Calculated properties

Calculations on RuNiCuAl₃ [Amm2] with AM05 yield a volume of the conventional unit cell of 151.2 Å³ and a number of formula units Z of 2.

With SevenNet-l3i5 (machine-learned potential), we obtain for GaIn₃O₆ [R3̄] a volume of the conventional unit cell (hexagonal axes) of 388.8 Å³ and a number of formula units Z of 3.

Calculations on Cu₃Ir₄O₁₂ [Im3̄] with r²SCAN+U yield a volume of the conventional unit cell (Z = 2) of 406.6 Å³ and a volume per atom of 10.70 Å³.

Calculations on LaYO₃ [P6̄m2] with MS0 yield a volume of the conventional unit cell of 102.7 Å³, a number of formula units Z of 1 and a volume per atom of 20.53 Å³.

Calculations on GeSb₂Se₄ [I4̄m2] with AM05 yield a volume of the conventional unit cell (Z = 2) of 357.2 Å³.

Calculations on In₃Al₄P₂As₅ [Cm] with MACE-MPA-0 (machine-learned potential) yield a volume of the conventional unit cell (Z = 2) of 698.9 Å³.

Calculations on Ba4Hf3TaO12 [Im-3m] with r2SCAN meta-GGA yield a volume of the conventional unit cell (40 atoms) of 574.0 Å³.

Calculations on NpGa₂ [P6₃/mmc] with r2SCAN meta-GGA yield a volume of the conventional unit cell (6 atoms) of 130.3 Å³.